| Compound | Symmetry | Case | Theory | Remark | Result | experiment |
|---|---|---|---|---|---|---|
| NaMoSiO5 | C2/c | - | r²SCAN+U | - | energy above the ground-state hull 44 meV atom⁻¹; ρ 3.96 g/cc | - |
| Mn2FeNbO6 | R3 | - | r²SCAN+U | - | energy above the ground-state hull 36 meV atom⁻¹; ρ 5.27 g/cc | - |
| V5Si3 | I4/mcm | - | r2SCAN meta-GGA | - | bulk modulus K 208 GPa | - |
| TlAg2(CO3)2 | P-1 | - | r2SCAN meta-GGA | - | hole effective mass along the a axis 0.48 m0; hole mass m_h at 16° off the b-axis 16 m0; m* of holes at 12° from the normal to (001) 47 m0 | - |
| Ba3SrCa2Te6 | C2/m | holes | r²SCAN + spin-orbit coupling | - | thermopower at 600 K for a doping level of 1e+18 cm⁻³ 559 μV K⁻¹; thermopower at 600 K for a doping level of 1e+19 cm⁻³ 362 μV K⁻¹; thermopower at 600 K for a doping level of 1e+20 cm⁻³ 181 μV K⁻¹; thermopower at 600 K for a doping level of 1e+21 cm⁻³ 54 μV K⁻¹ | - |
| GaAlN2 | P3m1 | (10-10) surface, ending in AlN over GaN, from the bulk band edges | r2SCAN meta-GGA | - | surface ionization potential (IP) 6.03 eV | - |
| Ca2HfH8 | Imm2 | - | r2SCAN meta-GGA | - | calculated direct band gap with SOC 2.95 eV | - |
| LiLaSn2 | Cmcm | - | r2SCAN meta-GGA | - | unscreened Drude ħω_p 3.22 eV; lowest principal unscreened plasma frequency 1.72 eV; lowest plasmon excitation energy 12.90 eV; solar absorptance of an opaque sample 46 %; luminous transmittance T_lum for a 10 nm thin film 27 %; width of the hyperbolic region 0.00 eV | - |
| PtBi/GaN(10-10) interface | - | - | r2SCAN meta-GGA | - | energy per unit interface area 1.44 J/m^2 | - |
| RaWF6 | C2/m | - | r²SCAN+U | - | width of the fully spin-polarized energy window below the VBM 3.23 eV; fully spin-polarised energy range at the bottom of the conduction band 1.00 eV | - |
| Hf3V4N8 | P63/mmc | - | HSE06 hybrid DFT | - | calculated min. direct gap 0.68 eV | - |
| La8RuAg2N | P-1 | - | r2SCAN meta-GGA | - | electric field gradient (EFG) V_zz at ruthenium nuclei -19.4 ×10²¹ V/m²; ruthenium electric field gradient (EFG) asymmetry parameter 0.46; magnitude of e²qQ/h at the Ru site 216 MHz; highest nuclear quadrupole resonance frequency of ruthenium 62.3 MHz; electric field gradient (EFG) V_zz at silver nuclei -6.09 ×10²¹ V/m²; silver electric field gradient (EFG) asymmetry parameter 0.51 | - |
| LuTi7N8 | Fm-3m | - | r2SCAN meta-GGA | - | ρ 6.52 g/cc; signed distance to the hull of all other phases (positive above) 54 meV atom⁻¹; crystal binding energy relative to isolated atoms 6.62 eV per atom; N(E_F) 0.41 per eV per atom | - |
| NiPtF6 | R-3 | - | r²SCAN+U | - | specific heat at constant volume at 298 K 0.437 kJ/(kg K) | - |
| AuCrO2 | R-3m | - | r²SCAN+U | - | E(VB) − E(VB−1) in the spin channel of the valence-band maximum 0.07 eV | - |
| 2H-LiNbSe2 | P63/mmc | - | Boltzmann equation in r²SCAN+rVV10 | - | r2SCAN BTE coherent share of κ_lat at 300 K 0.96 %; max/min LTC anisotropy at 300 K (DFT-r2SCAN + BTE) 4.72; worst-direction phonon thermal conductivity k_ph at 300 K (Boltzmann transport, r2SCAN) 2.86 W/(m K); mean relative phonon linewidth at 300 K (BTE, r2SCAN) 1.83 %; r2SCAN BTE lattice thermal conductivity at 300 K, averaged over x, y and z 9.96 W/(m K) | - |
| Ag3AmS3 | R-3 | - | r2SCAN meta-GGA | - | local magnetic moment on Am 6.00 Bohr magnetons; local magnetic moment on S -0.09 Bohr magnetons | - |
| Th2CoNiSi4 | Amm2 | - | r2SCAN meta-GGA | - | CIELAB lightness 77; color coordinate a* 0.00; b* 3; chroma in the CIE L*a*b* colour space 3 | - |
| magnetite (Fe3O4) | Fd-3m | +3% uniaxial deformation along [001], cell otherwise fixed | HSE06 hybrid DFT | - | total magnetic moment per atom 2.00 μB per atom | unstrained Fe3O4 (inverse spinel, Fd-3m): saturation moment per atom 0.586 μB (low temperature) |
| LaF3 | P63/m | - | r2SCAN meta-GGA | - | a-axis lattice constant 6.261 Å; cell parameter along the c axis 3.886 Å | - |
| Ag2Cd3P10 | R3m | Si_P, crystallographic site 3a located at 0, 0, 0.53 | HSE06 hybrid DFT | further charges may be stable | ε(0/−) − E_v 0.52 eV; E_c − ε(0/−) 1.00 eV | - |
| MnSb2F8 | C2/m | - | r²SCAN+U+rVV10 shifted to the HSE06 gap | - | long-wavelength limit of the optical refractive index n_∞ 1.68; high-frequency dielectric constant 2.81; n(589 nm) 1.70; birefringence Δn at long wavelengths 0.069; birefringence Δn at 589 nm 0.075; Abbe number (ν_d) 36 | - |
| C5H8AgBrN2 | C2/c | - | r²SCAN+rVV10 | - | C46 0.4 GPa | - |
| C10H12CuN4O4 | P21/c | (010) surface, ending in H over C, H, C, H, C and N, from the bulk band edges | HSE06 hybrid DFT | - | surface ionization potential (IP) 5.88 eV | - |
| InNbO4 | I41/a | - | r²SCAN+rVV10 | - | E_f -2.50 eV per atom | - |
| NbAu2Zn3 | P4/mmm | - | HSE12s | - | electronic DOS in a window of about ±0.2 eV centered on the Fermi energy 0.334 states/eV per atom | - |
| Sc2HfAs3 | I4/mmm | - | r2SCAN meta-GGA | - | unscreened Drude ħω_p 4.46 eV; lowest plasmon excitation energy 18.19 eV; solar absorptance of an opaque sample 57 %; luminous transmittance T_lum for a 10 nm thin film 37 %; width of the hyperbolic region 0.00 eV; average interband ε₂ between 800 and 2500 nm 7.2 | - |
| Mn(H2PO4)2·4H2O | P-1 | - | r²SCAN+U+rVV10 | - | electron density-of-states effective mass 0.50 m0; N_c at 300 K 8.9e+18 per cm³; spacing of the two lowest conduction bands in the spin channel of the CBM 1.24 eV; valence-band density-of-states effective mass 25 m0; N_V (300 K) 3.1e+21 per cm³; E(VB) − E(VB−1) in the spin channel of the valence-band maximum 0.13 eV | - |
| WGaSi | C2 | - | r2SCAN meta-GGA | - | ρ 10.94 g/cc; signed distance to the hull of all other phases (positive above) 60 meV atom⁻¹; crystal binding energy relative to isolated atoms 5.29 eV per atom; N(E_F) 0.42 per eV per atom | - |
| Fe3VO6 | Pna21 | - | r2SCAN meta-GGA | - | total magnetic moment per atom 0.30 μB per atom | - |
| Ba2ZnGeO | P21/m | - | r²SCAN+rVV10 | - | electron effective mass along the b axis 0.38 m0; electron mass 5° off the [101] direction 0.47 m0; electron mass 8° off the [10−1] direction 2.4 m0 | - |
| Cs2SbBr5 | I4mm | - | r²SCAN+rVV10 | - | effective mass of electrons in the (001) plane 1.1 m0; electron effective mass along the c axis 0.94 m0 | - |